Computed values

Task: estimate the r2SCAN shifted to the HSE06 gap result for trigonal O7 Si2 Tl6 (P-3).
Answer: ordinary refractive index at 589 nm 2.26 and index of refraction along c at a wavelength of 589 nm 2.25

Task: estimate the r2SCAN result for monoclinic Ca3 In2 (C2/c).
Answer: hyperbolic bandwidth 0.00 eV and average interband contribution to Im(ε) in the 800–2500 nm range 35

Q: What does r2SCAN give for sulfur hopping between interstitial positions in ordered zinc blende In0.5Ga0.5As (P-4m2) (charge state 0)?
A: The migration energy for two-dimensional diffusion in the (0 0 1) plane is 0.88 eV and the three-dimensional diffusion barrier (upper limit) is 1.51 eV.

Task: estimate the r2SCAN with spin-orbit coupling, self-consistent result for tetragonal Ir7 Mn13 (P4/m).
Answer: self-consistent r2SCAN magnetocrystalline anisotropy constant K 5.31 MJ/m³ and magnetocrystalline anisotropy energy (MAE) per magnetic atom from self-consistent r²SCAN calculations 0.707 meV

Q: What does r2SCAN give for In2Ta2NbS6 (R32)?
A: The G-modulus is 25.8 GPa, the modulus of elasticity in tension is 61.2 GPa, the Poisson coefficient is 0.19, the mass per unit volume is 5.89 g cm⁻³, the bulk modulus −V(∂P/∂V) is 18.7 GPa and the universal anisotropy factor A_U is 6.0.

Q: What does r2SCAN+rVV10 and r2SCAN give for cubic ordered CdTe0.75Se0.25 (P-43m) (remark: signs depend on the cell's orientation)?
A: The piezoelectric modulus d14 is -5.6 pC/N.

Task: estimate the r2SCAN result for LuNi2Ge2 (I4/mmm).
Answer: Ge 4s electron count per atom (filled states) 1.3, occupied Ge 4s band centre relative to E_F -9.58 eV, Ge 4p electron count per atom (filled states) 3.1 and occupied Ge 4p band centre relative to E_F -3.85 eV

Q: What does RPBE give for the (110) facet of cubic Al1 Li1 Pt2 (Fm-3m)?
A: The E_ads(O) from RPBE is 0.15 eV, the RPBE-calculated adsorption energy E_ads for CO is -1.22 eV and the energy of adsorption of O minus that of CO using the Hammer–Hansen–Nørskov revised PBE (RPBE) functional is 1.37 eV.